compound	space group	functional	ratio of κL along the most conductive direction to that along the least conductive at 300 K (Boltzmann transport, HSE06)	lowest principal lattice thermal conductivity κ_lat at T = 300 K with the HSE06 hybrid functional [W/m-K]	HSE06-BTE average phonon linewidth normalized by frequency at 300 K [%]	direction-averaged lattice thermal conductivity κ_lat at 300 K from the HSE06 phonon BTE [W/m-K]
MgZn7O8	P3m1	Boltzmann equation in the hybrid HSE06	1.12	33.1	0.90	34.40